According to r2SCAN+rVV10, C8H12CuN6O6 in P-1 has a magnetic moment of 1.00 μB per formula unit.
According to LDA, Rb2BaTa2O7 in I4/mmm has a magnetic moment of 0.00 μB per formula unit.
At the vdW-DF3-opt2 level, BiInO3 in P-3 shows a magnetic moment of 0.00 μB per formula unit.
At the r²SCAN level, Cs2BaTe2 in P-3m1 shows a magnetic moment of 0.00 μB per formula unit.
According to r²SCAN, W<sub>9</sub>C<sub>4</sub> in R32 has a magnetic moment of 0.00 μB per formula unit.
At the r2SCAN+U level, CaMnO<sub>4</sub> in I4<sub>1</sub>/amd shows a magnetic moment of 1.00 μB per formula unit.
At the r2SCAN+D4 level, 2H-MoSe<sub>2</sub> in P6<sub>3</sub>/mmc shows a magnetic moment of 0.00 μB per formula unit.
At the r2SCAN+rVV10 level, D022 TaPd<sub>3</sub> in I4/mmm shows a magnetic moment of 0.00 μB per formula unit.
According to AM05, Ti<sub>3</sub>VO<sub>8</sub> in C222 has a magnetic moment of 0.98 μB per formula unit.
At the r²SCAN level, Co<sub>3</sub>PdCu<sub>4</sub>Be<sub>2</sub> in P4/mmm shows a magnetic moment of 0.00 μB per formula unit.
At the r²SCAN level, Y<sub>5</sub>Ge<sub>3</sub>S in P6<sub>3</sub>/mcm shows a magnetic moment of 0.77 μB per formula unit.
According to r2SCAN+U, LiZnCrF6 in P42nm (remark: the magnetic order is undecided) has a magnetic moment of 3.00 μB per formula unit.
According to r²SCAN, Fe<sub>5</sub>Rh<sub>7</sub> in P4/mmm has a magnetic moment of 24.47 μB per formula unit.
At the r²SCAN level, HoTa<sub>7</sub>O<sub>19</sub> in P-6c2 (remark: 4f moments left out) shows a magnetic moment of 0.00 μB per formula unit.
According to r2SCAN+U, NaZnCo<sub>2</sub>F<sub>8</sub> in Cmmm has a magnetic moment of 0.00 μB per formula unit.
At the r²SCAN level, InMoF6 in R-3 (remark: the magnetic order is undecided) shows a magnetic moment of 3.00 μB per formula unit.
According to HSE, NdScGe in I4/mmm has a magnetic moment of 3.98 μB per formula unit.
At the r²SCAN level, SrMnTaO5 in C2/c shows a magnetic moment of 0.00 μB per formula unit.
At the r²SCAN level, RuBe<sub>3</sub> in Pm-3m shows a magnetic moment of 0.00 μB per formula unit.
At the HSE06+D3 level, ZnIn2Se4 in P-3m1 shows a magnetic moment of 0.00 μB per formula unit.
According to r2SCAN+rVV10, TlBr2F in C2/m has a magnetic moment of 0.00 μB per formula unit.
At the GGA-PBEsol level, TaMnFe<sub>4</sub> in P6<sub>3</sub>mc (remark: another spin order may be lower) shows a magnetic moment of 7.75 μB per formula unit.
According to HSE, HfTi2O6 in Pnma has a magnetic moment of 0.00 μB per formula unit.
According to PBEsol+SOC, CrAu<sub>2</sub>Pd in P4/mmm (remark: other calculations of this phase find no net moment) has a magnetic moment of 4.09 μB per formula unit.